- monoclinic Ge6SSeTe4 [Pm]: PBEsol0 theoretical widest band gap in the vicinity of the Fermi level 0.833 eV, theoretical HOMO-LUMO gap 0.833 eV
- Ga$_{6}$NP$_{2}$As$_{3}$ [Pm], S$_{N}$, on 1 of 4 sublattice sites: HSE theoretical widest band gap in the vicinity of the Fermi level 0.271 eV, theoretical HOMO-LUMO gap 0.000 eV